Simulation summary

LaTiTaO6 (C2) by r2SCAN meta-GGA => cell volume V (Z = 4) 474.8 Å³, volume per atom 13.19 Å³
HgInAlTe4 (I-4) by HSE06 hybrid DFT => conventional cell volume (Z = 2) 480.2 Å³
KCu3S2 (C2/m) by r2SCAN-L => unit cell volume 429.1 Å³, number of formula units Z 4
Sc4SnS2 (Cmcm) by r2SCAN meta-GGA => cell volume V (28 atoms) 574.6 Å³
ytterbium oxybromide (YbOBr) (P4/nmm) by vdW-DF2 => volume of the conventional unit cell 128.8 Å³, number of atoms in the cell 6
CaFe5 (P6/mmm) by DFT (PBEsol) => unit cell volume 81.39 Å³, number of atoms in the cell 6
NaClF5 (Cmcm) by r2SCAN meta-GGA => unit cell volume (Z = 4) 412.7 Å³
ZnSiAsP (Cc) by HSE06 hybrid DFT => conventional cell volume (Z = 4) 325.1 Å³
LiAg2Cd (Fm-3m) by PET-OMat-S (machine-learned potential) => unit cell volume (16 atoms) 289.9 Å³, volume per atom 18.12 Å³
TaNb3 (Fm-3m) by r2SCAN meta-GGA => conventional cell volume (16 atoms) 288.2 Å³
pyrite-type manganese ditelluride by B3LYP => volume of the conventional unit cell (Z = 4) 363.6 Å³
LiNi2Sn (F-43m) by r2SCAN meta-GGA => unit cell volume 207.0 Å³, number of atoms in the cell 16
HfMoAs4 (Cm) by DFT (PBEsol) => unit cell volume (Z = 2) 215.1 Å³
KLa2NbO6 (R3) by r2SCAN meta-GGA => conventional cell volume (hexagonal axes) 485.1 Å³, number of formula units Z 3
CrB-type ZrPd by r2SCAN meta-GGA => unit cell volume (8 atoms) 152.6 Å³, volume per atom 19.07 Å³
Mn3Ir4Ga (Pmmm) by DFT (PBEsol) (remark: doubtful) => cell volume V (8 atoms) 105.6 Å³, volume per atom 13.20 Å³
erbium dialuminide (ErAl2) (Fd-3m) by DFT (PBEsol) => cell volume V 473.1 Å³, number of formula units Z 8
MnCrTe2Br (Pnma) by r2SCAN+rVV10 => volume of the unit cell 525.4 Å³, number of formula units Z 4, volume per atom 26.27 Å³
Ag2Au4Bi (Cmcm) by r2SCAN meta-GGA => cell volume V (Z = 4) 551.0 Å³
Ta2V2WRu (P4mm) by PET-OMat-S (machine-learned potential) => volume of the conventional unit cell (6 atoms) 92.97 Å³
NaCl-type lithium hydride by DFT-LDA => cell volume 59.68 Å³, number of atoms in the cell 8
GeSc2Te4 (I-4m2) by DFT (PBE) => unit cell volume 411.6 Å³, number of formula units Z 2
Y2FeMoO6 (P21/c) by HSE06 hybrid DFT => cell volume (20 atoms) 237.0 Å³
Rb2CoTe3O12 (C2/m) by r2SCAN+U => unit cell volume (Z = 4) 1164 Å³, volume per atom 16.16 Å³